At the r²SCAN level, CoGaCr4S8 (F-43m) shows a volume of the unit cell of 983.9 Å³ and a number of atoms in the cell of 56.
According to PBEsol, Fe2Pd7 (P-62m) has a volume of the unit cell (Z = 1) of 126.9 Å³ and a volume per atom of 14.10 Å³.
According to r²SCAN+rVV10, C26H32N2O2 (P1) has a volume of the unit cell (62 atoms) of 539.4 Å³ and a volume per atom of 8.700 Å³.
At the r²SCAN level, PtPd3Ge4 (Cmc2_1) shows a volume of the unit cell (32 atoms) of 518.8 Å³.
At the r²SCAN+D3(BJ)-ATM level, Tl2Ti2O7 (C2/m) shows a volume of the unit cell of 319.0 Å³, a number of formula units Z of 2 and a volume per atom of 14.50 Å³.
According to WC, LuSF (R-3m) has a volume of the unit cell (hexagonal axes, Z = 6) of 324.0 Å³.
At the Stillinger-Weber (force field) level, ordered Cd0.5Hg0.5Te (P3m1) shows a volume of the unit cell of 135.4 Å³ and a number of atoms in the cell of 4.
At the PET-MAD-S 1.6 (machine-learned potential) level, Zn2Sn2P2BiSb (P1) shows a volume of the unit cell of 218.3 Å³ and a number of atoms in the cell of 8.